Simulation summary

| formula | space group | case | functional | result |
|---|---|---|---|---|
| NaVSi2O6 | C2/c | (110) surface, ending in O over VO | r2SCAN+U | moment within spheres of topmost atoms (V) 1.45 μB |
| CoCrO4 | Cmcm | (110) slab, outermost layer O, subsurface Cr and 2 O | r2SCAN+U | moment within spheres of topmost atoms (Co) 2.51 μB |
| Rh2FeSn | I4/mmm | (101) surface, ending in half a plane of Fe over Rh | r²SCAN | moment within spheres of topmost atoms (Fe) 3.35 μB; moment within spheres of topmost atoms (Rh) 0.41 μB |
| InMoO4 | Cmmm | (100) surface, ending in O over InMoO2 | r2SCAN+U | moment within spheres of topmost atoms (Mo) 0.44 μB |
| AgV(SO4)2 | R-3 | (10-11) slab, outermost layer half a plane of VO2, subsurface O | r2SCAN+U | moment within spheres of topmost atoms (V) 1.50 μB |
| YbOs2Si2 | I4/mmm | (001) slab, outermost layer half a plane of Yb, subsurface Si | r²SCAN | moment within spheres of topmost atoms (Yb) 0.18 μB |
| CsNiCl3 | P63/mmc | (10-10) slab, outermost layer Cs, subsurface Cl | r2SCAN+U+rVV10 | moment within spheres of topmost atoms (Ni) 1.67 μB |
| trirutile CoSb2O6 | - | (100) slab, outermost layer 3 O, subsurface CoSb2 | r2SCAN+U | moment within spheres of topmost atoms (Co) 2.58 μB |
| MoO(SO4) | P-1 | (01-1) slab, outermost layer S, subsurface O | r2SCAN+U | moment within spheres of topmost atoms (Mo) 0.49 μB |
| C2H7GdO8S | P-1 | (010) slab, outermost layer H (out of HO), subsurface C (out of CH2O), H2O (out of CH2O), H, C, O (out of HO) and H | r2SCAN+rVV10 | moment within spheres of topmost atoms (Gd) 6.87 μB |